First-principles data

Mg₂SeS (P3m1), V_Mg defect, Wyck. 1a, frac. coords. 0 0 0 / r2SCAN with HSE06 band edges / E_ZPL (electron capture, initial charge -1) 1.71 eV / dFC (electron capture, initial charge state -1) 0.55 eV / avg. phonon energy (e⁻ capture at q = -1) 35 meV / lower-bound estimate of the Huang–Rhys parameter S for electron trapping in charge state -1 16.0 / classical CC-diagram barrier to nonradiative electron trapping by a defect of charge -1 0.61 eV / emission peak energy for radiative electron capture in charge state -1 1.16 eV
Hf₂CuGa (Amm2) / r2SCAN meta-GGA / 400–700 nm absorption cross section per volume of a sphere in water in the small-particle limit 21 μm²/μm³ / 700–1350 nm absorption cross section per volume of a sphere in water in the small-particle limit 6.6 μm²/μm³
KSbS2 (P2/c) / r2SCAN+rVV10 / formation energy relative to the convex hull 0.0 meV atom⁻¹ / E_coh per atom 3.33 eV per atom / D_calc 3.29 g/cm3 / ΔHf (incl. SOC) -0.860 eV per atom [measured: KSbS2 (monoclinic, C2/c): density 3.26 g/cm³ (X-ray density)]
Ba3WN4 (Pbca) / r2SCAN+rVV10 / K0 56 GPa
GaAlS3 (Cmc21) / r2SCAN+rVV10 / electron effective mass along [100] 0.34 m_e / electron effective mass along c 0.39 m_e / electron m* (∥ b) 1.5 m_e
Bi2VSe4 (C2/m) / r2SCAN+rVV10 shifted to the HSE06 gap / calculated absorption edge offset above Eg 0.23 eV / optical absorption edge at 10 μm⁻¹ (direct transitions only) 1.88 eV / direct absorption coefficient at 589 nm 14 per μm / maximum theoretical PV efficiency for a 0.5-micrometer-thick absorber (direct absorption only) 27.4 %
Zn₁₉.₂Sn₁₀.₈Ga₇.₁In₄.₆O₅₈.₃ glass / r2SCAN with HSE06's shift (remark: a learned potential made the glass) / RI at 633 nm 2.040
NbZn₁₆ (Cmcm) / r2SCAN meta-GGA / average volume per atom 14.5 Å³ per atom
Hf₂Co₇ (Fmmm) / r2SCAN + SOC / magnetocrystalline anisotropy coefficient 2.23 MJ/m³ / anisotropy energy E_ani 0.23 meV per magnetic atom / μ₀H_a 5.7 T / magnetic hardness parameter κ 1.71 / theoretical (BH)_max 191 kJ/m³ / spin magnetization 0.98 T
La₂Au₄ZnBi (P3̄m1) / r2SCAN meta-GGA (remark: metallic, and in good metals electrons carry most of the heat) / bulk-to-shear modulus ratio 4.20 / longitudinal acoustic velocity 3.03 km s⁻¹ / transverse acoustic velocity 1.29 km s⁻¹ / Debye sound velocity vD 1.45 km s⁻¹ / Debye temperature θD 150 K / κL,min 0.37 W/m·K
NbAu₂ (P6/mmm), Mn_Nb defect, 1-in-9 replacement / r2SCAN meta-GGA / cell parameter a 4.662 Å / length of lattice vector c 2.749 Å / average of the 14 shortest interatomic distances from the doping site 2.998 Å / relative change in volume per atom 0.222 %
Sn₅AsTe₄ (I4/mmm) / r2SCAN+rVV10 / hyperbolic bandwidth 0.00 eV / average interband dielectric loss factor ε″ over the 800–2500 nm band 28
TiSnO₄ (I4₁md) / r2SCAN meta-GGA / C11 442 GPa / C12 13.8 GPa / C13 160 GPa / C33 450 GPa / C44 108 GPa / C66 40.5 GPa
InAsSe (Pnma), temperature: 600 K / r2SCAN+rVV10 / phonon frequency below which 50% of the heat is carried 33 cm⁻¹ / phonon frequency below which 90% of the heat is carried 88 cm⁻¹
ν-dysprosium borate / r2SCAN meta-GGA (remark: 4f levels left out) / formation energy relative to the convex hull 23 meV atom⁻¹ / D_calc 6.66 g/cm3 [measured: density 7.113 g/cm³ (χ-DyBO3 (triclinic), polymorph made under high pressure)]
ScTiAg₄Al₂ (P4/mmm) / r2SCAN meta-GGA / ρph(300 K) in the ab plane 19.60 μΩ-cm / c-axis resistivity due to electron-phonon scattering at room temperature 20.54 μΩ-cm / total EPC strength λ 0.248 / electron mean free path (EMFP) at room temperature 9.742 nm